According to PET-MAD corrected by r2SCAN, by thermodynamic integration, Zr2Si [I4/mcm] has a T_melt (ML potential + DFT correction) of 2393 K, a latent heat of melting from a potential corrected by density functional theory of 117.9 kJ/mol and a ΔV/V on melting (DFT-corrected MLIP) of 6.7 %. Experiment gives Zr2Si (I4/mcm) a melting point of 1925 °C.
According to PET-MAD corrected by r2SCAN, by thermodynamic integration, IrPt2 [P-3m1, #164] has a T_melt (ML potential + DFT correction) of 1219 K, a latent heat of melting from a potential corrected by density functional theory of 55.8 kJ/mol and a ΔV/V on melting (DFT-corrected MLIP) of 5.5 %.
At the PET-OMat corrected by r2SCAN, by thermodynamic integration level, V6MoTc2 [P-3m1] shows a T_melt (ML potential + DFT correction) of 1922 K, a latent heat of melting from a potential corrected by density functional theory of 355.5 kJ/mol and a ΔV/V on melting (DFT-corrected MLIP) of 4.8 %.